{"compound": "LiNiBO3", "space_group": "P-1", "method": "r2SCAN+U", "mean electron effective mass [electron masses]": 14.00}